[DFT (r2SCAN)] ZnWN2 in P63mc, no. 186, temperature: 300 K: median group velocity of heat-carrying phonons along the direction of highest thermal conductivity = 2.7 km s⁻¹, median relaxation time of heat-carrying phonons along the highest-κ direction = 11 ps
[DFT (r2SCAN)] Al5Si in P4/mmm, no. 123: bulk elastic modulus = 93 GPa
[DFT (r2SCAN)] GaHf4S8 in F-43m, no. 216: average net Bader charge per Ga atom = 1.14 e, average net Bader charge per Hf atom = 2.11 e, average net Bader charge per S atom = -1.19 e
[DFT (r2SCAN)] La12Co6Ni in Im-3, no. 204: electronic density of states at the Fermi level N(EF) = 0.91 per eV per atom
[DFT (r2SCAN)] Th2Fe3B6 in Cmmm, no spin: density = 9.32 g cm⁻³, crystal binding energy relative to isolated atoms = 6.06 eV/atom, density of states at the Fermi level = 0.695 per eV per atom
[DFT (PBEsol)] HfMoSi in P-62m, no. 189 (remark: without LO-TO splitting): maximum zone-center phonon frequency (no LO-TO splitting) = 415 cm^-1
[r²SCAN with HSE06's shift] non-crystalline (Al2O3)0.515(HfO2)0.258(SiO2)0.227 (remark: a learned potential made the glass): theoretical optical band gap (Tauc) = 5.933 eV, RI at 633 nm = 1.732
[r²SCAN with spin–orbit coupling] weberite-type La3TaO7, n-type conduction: maximum PF/τ at 300 K = 11 ×10¹⁰ W/(m K² s), maximum PF/τ at 600 K = 18 ×10¹⁰ W/(m K² s), maximum PF/τ at 900 K = 23 ×10¹⁰ W/(m K² s)